Computed values

LDA run on HfTaGa (Ima2) finished: unit cell volume = 206.5 Å³, number of atoms in the cell = 12, volume per atom = 17.21 Å³
r2SCAN+rVV10 run on Nb₅Fe (P4/mmm) finished: unit cell volume = 100.9 Å³, number of formula units Z = 1
PET-OMat-S+D3(BJ) (machine-learned potential) run on Ba₂IBr₃ (P4̄m2) finished: unit cell volume = 241.7 Å³, number of formula units Z = 1, volume per atom = 40.29 Å³
r2SCANh run on La8Ti7IrNb7WO48 (P1) finished: unit cell volume = 902.9 Å³, number of formula units Z = 1, volume per atom = 12.54 Å³
GGA-PBEsol run on CuPtPd₄Au₂ (I4/mmm) finished: unit cell volume (Z = 2) = 237.3 Å³
r²SCAN run on Y₃Ni₆Ga₂ (Im3̄m) finished: unit cell volume = 693.4 Å³, number of formula units Z = 4
r²SCAN run on CaB₂O₄ (P6₃) finished: unit cell volume (56 atoms) = 500.6 Å³
HSE run on chalcopyrite AgAlS₂ finished: unit cell volume = 342.7 Å³, number of formula units Z = 4
r²SCAN run on TaVH₃ (P4/nmm) finished: unit cell volume (10 atoms) = 78.40 Å³, volume per atom = 7.840 Å³
PET-MAD-S 1.6 (machine-learned potential) run on RbSbTe₂ (R3m) finished: unit cell volume (hexagonal axes, 12 atoms) = 455.7 Å³, volume per atom = 37.97 Å³
SevenNet-0 (machine-learned potential) run on La₃Co₃Sb (P6₃/m) finished: unit cell volume = 351.3 Å³, number of formula units Z = 2
GGA-PBEsol run on KCaZrTaO₆ (F4̄3m) finished: unit cell volume (40 atoms) = 529.4 Å³
r²SCAN run on GeSi₃ (R3m) finished: unit cell volume (hexagonal axes) = 248.7 Å³, number of formula units Z = 3
GGA-PBEsol run on CoMg₃In (P4/mmm) finished: unit cell volume (5 atoms) = 110.3 Å³
SevenNet-0 (machine-learned potential) run on BaZn₂GeAl (I4mm) (remark: doubtful: it relaxed to a cell whose proportions differ from the given one's by over 8%) finished: unit cell volume (10 atoms) = 227.4 Å³, volume per atom = 22.74 Å³
r²SCAN run on NaLi5Ba3Fe3Al3As8P (Pmmn) finished: unit cell volume (Z = 2) = 995.5 Å³
SevenNet-0 (machine-learned potential) run on Rb₃CO₃F (P6₃/m) finished: unit cell volume = 321.3 Å³, number of atoms in the cell = 16
r2SCAN+rVV10 run on WMoS₂Se₂ (P6̄m2) finished: unit cell volume = 116.0 Å³, number of formula units Z = 1, volume per atom = 19.33 Å³
GGA-PBEsol run on ZnSe (C222) finished: unit cell volume = 241.3 Å³, number of formula units Z = 6
r2SCANh run on VO2F (P1) finished: unit cell volume (24 atoms) = 275.8 Å³
r2SCAN+SOC run on half-Heusler MgAgSb finished: unit cell volume = 275.9 Å³, number of formula units Z = 4
r²SCAN run on B1 InN finished: unit cell volume = 100.9 Å³, number of atoms in the cell = 8
r2SCAN+U run on LiCrB2O5 (P-1) finished: unit cell volume = 166.5 Å³, number of atoms in the cell = 18, volume per atom = 9.250 Å³
r2SCAN+U run on Rb₇Na₄Ce₄SnF₂₄ (P1) finished: unit cell volume = 737.6 Å³, number of formula units Z = 1
r2SCAN+SOC run on Zr₂In₂N (R3̄m) finished: unit cell volume (hexagonal axes) = 289.5 Å³, number of formula units Z = 3, volume per atom = 19.30 Å³
r²SCAN run on SrAlPO (P6₃mc) finished: unit cell volume = 154.9 Å³, number of formula units Z = 2, volume per atom = 19.36 Å³
r²SCAN run on Cd₈Zn₃RuTe₁₂ (P1) finished: unit cell volume = 785.5 Å³, number of atoms in the cell = 24, volume per atom = 32.73 Å³
HSE run on Cu₃O (P6₃22) finished: unit cell volume = 91.58 Å³, number of formula units Z = 2, volume per atom = 11.45 Å³
r²SCAN run on YAu3O6 (C2/m) finished: unit cell volume = 269.2 Å³, number of atoms in the cell = 20
PET-OMat-S (machine-learned potential) run on LuTeH (P6̄m2) finished: unit cell volume = 55.41 Å³, number of formula units Z = 1
MACE-MPA-0 (machine-learned potential) run on CdAg (P6̄m2) finished: unit cell volume = 39.24 Å³, number of atoms in the cell = 2, volume per atom = 19.62 Å³
r²SCAN run on Ag₂CdZn (Fm3̄m) finished: unit cell volume = 275.0 Å³, number of formula units Z = 4